- AuIn<sub>2</sub>S<sub>3</sub>Cl [R-3m, no. 166]: r²SCAN shifted to the HSE06 gap refractive index at long wavelengths 2.69, electronic permittivity 7.21, refractive index at 589 nm 2.82, birefringence at long wavelengths 0.372, birefringence at 589 nm 0.289, onset of direct absorption at 1 per μm 1.16 eV
- GaTeSe<sub>2</sub> [P1, no. 1]: r²SCAN+rVV10 shifted to the HSE06 gap refractive index at long wavelengths 3.17, electronic permittivity 10.1, refractive index at 589 nm 3.71, birefringence at long wavelengths 0.464, birefringence at 589 nm 0.798, onset of direct absorption at 1 per μm 1.36 eV
- C<sub>4</sub>H<sub>18</sub>Cl<sub>3</sub>GdN<sub>6</sub>O<sub>8</sub> [C2/c, no. 15]: r²SCAN+rVV10 shifted to the HSE06 gap refractive index at long wavelengths 1.61, electronic permittivity 2.59, refractive index at 589 nm 1.63, birefringence at long wavelengths 0.102, birefringence at 589 nm 0.109, Abbe number 52
- Ba<sub>2</sub>MgFe<sub>2</sub>B<sub>2</sub>P<sub>4</sub>O<sub>18</sub> [P1, no. 1]: r²SCAN+U shifted to the HSE06 gap refractive index at long wavelengths 1.65, electronic permittivity 2.72, refractive index at 589 nm 1.66, birefringence at long wavelengths 0.037, birefringence at 589 nm 0.039, Abbe number 60
- C<sub>8</sub>H<sub>17</sub>N<sub>5</sub>O<sub>5</sub>Zn [C2, no. 5]: r²SCAN+rVV10 shifted to the HSE06 gap refractive index at long wavelengths 1.61, electronic permittivity 2.61, refractive index at 589 nm 1.63, birefringence at long wavelengths 0.110, birefringence at 589 nm 0.116, Abbe number 61
- BiCoO(AsO<sub>4</sub>) [P-1, no. 2]: r²SCAN+U shifted to the HSE06 gap refractive index at long wavelengths 2.04, electronic permittivity 4.16, refractive index at 589 nm 2.09, birefringence at long wavelengths 0.050, birefringence at 589 nm 0.054, Abbe number 26
- AgPtF<sub>5</sub> [C2/c, no. 15]: r²SCAN shifted to the HSE06 gap refractive index at long wavelengths 1.87, electronic permittivity 3.51, refractive index at 589 nm 1.89, birefringence at long wavelengths 0.131, birefringence at 589 nm 0.346, onset of direct absorption at 1 per μm 1.80 eV
- NpAm<sub>6</sub>O<sub>12</sub> [R-3, no. 148]: r²SCAN shifted to the HSE06 gap refractive index at long wavelengths 2.96, electronic permittivity 8.73, refractive index at 589 nm 2.77, birefringence at long wavelengths 0.031, birefringence at 589 nm 0.172, onset of direct absorption at 1 per μm 1.38 eV